First-principles data

- Ti3Zr3Te4 in Amm2, no. 38: rVV10 bulk modulus B 48 GPa
- Y2Ni4In3 in Cmce: DFT-r2SCAN density of states at the Fermi energy 0.59 per eV per atom
- Cs2CuBr4 in Pnma: r2SCAN+rVV10 ΔE_f -1.38 eV atom⁻¹
- YCoNiGe2 in I-4m2: r2SCAN+SOC spin magnetization 0.21 T